Calculations on Co2 Rh1 S4 (Imma) with r2SCAN yield an antiferromagnetic ordering temperature of 242 K, a molecular-field ordering temperature of 326 K, a Curie–Weiss temperature of -273 K, a bandwidth of the spin-wave dispersion of 66 meV, a maximum magnon velocity of 32 km/s and a smallest spin wave velocity of 26 km/s.
With PBEsol, we obtain for C1 N4 Si2 (Aea2) ((001) plane strained biaxially by +1%, remaining dimensions unchanged) a softest optical mode frequency at q = 0 (negative if unstable) of 116.2 cm⁻¹, an average electronic part of the relative permittivity of 3.577 and a directionally averaged long-wavelength refractive index of 1.891.
Calculations on antimony oxysulfide (P4/nmm) with r2SCAN+rVV10 yield a nearest-neighbour Sb–O distance of 2.27 angstrom and a nearest-neighbour Sb–S distance of 2.41 angstrom.
With r2SCAN+U, we obtain for Cr1 Li1 O6 Si2 (C2/c) a heat of formation of -2.85 eV per atom.
With G0W0 from r2SCAN, we obtain for As2 O6 V1 (P-31m) (start: r²SCAN) a r2SCAN+G0W0 band gap of 1.96 eV, a G0W0/r2SCAN lowest spin-allowed direct bandgap of 2.01 eV, a spin splitting of the conduction band edge (r2SCAN+G0W0) of 0.00 eV and an exchange splitting of the valence band maximum from G₀W₀ on top of r²SCAN of 0.00 eV.
Calculations on electrons as charge carriers in Co1 Ge1 S1 (P2$_1$/c) with r2SCAN with spin–orbit coupling (remark: The undoped crystal's own electrons and holes change the coefficient by 10 μV/K or more up to 10¹⁹ per cm³ at 300 K, up to 10²⁰ at 600 K and up to 10²¹ at 900 K, and the second set's often at heavier doping and lower temperature too. Those values, of which some even have their sign reversed, hang on the gap, and on giving electrons and holes the same relaxation time. r2SCAN usually makes a gap too narrow. HSE06 gives these bands a gap of 0.39 eV) yield a S (300 K, doping 1e+18 cm⁻³) of 129 μV K⁻¹, a S (300 K, doping 1e+19 cm⁻³) of -410 μV K⁻¹, a S (300 K, doping 1e+20 cm⁻³) of -305 μV K⁻¹ and a S (300 K, doping 1e+21 cm⁻³) of -126 μV K⁻¹.
Calculations on Co1 Pd5 Pt6 (Immm) with r2SCAN yield a V$_{zz}$ at the Co nucleus of -3.23 ×10²¹ V/m², a Co quadrupolar coupling constant C$_Q$ (absolute value) of 32.8 MHz and a max. NQR freq. (Co) of 7.03 MHz.
Calculations on CaCdW2O8 (C2/m) with r2SCAN+U ΔSCF, scaled to measurement yield an estimated lowest 4f→5d absorption energy of Ce³⁺ of 3.63 eV.